DFT results

| Formula | Symmetry | Method | Result |
|---|---|---|---|
| lithium aluminium oxide | R3m, rhombohedral | rigid-ion Morse (force field) | cell volume (hexagonal axes, 12 atoms) 116.8 Å³ |
| Bi2NiO6 | Pbcn, orthorhombic | DFT (r2SCAN) | unit-cell volume 444.2 Å³; number of atoms in the cell 36; volume per atom 12.34 Å³ |